First-principles data

Formula	Space group	Functional	Remark	Bulk over shear modulus	Longitudinal sound speed [km/s]	Transverse sound speed [km/s]	Mean sound speed [km/s]	Debye temperature [K]	Minimum lattice thermal conductivity [W/(m K)]
YPSe3S	P-1, No. 2	r2SCAN+rVV10	-	1.84	3.12	1.75	1.95	196	0.42
Ca3PtIn3Ge2	P-62m	DFT-r2SCAN	metallic, and in good metals electrons carry most of the heat	1.49	4.41	2.63	2.91	305	0.67